First-principles data

Crystal & Space group & Theory & Cell volume [Å³] & Number of formula units Z \\
\hline
InGaBAl3P6 & Cm & PET-OMat-S (machine-learned potential) & 479.6 & 2 \\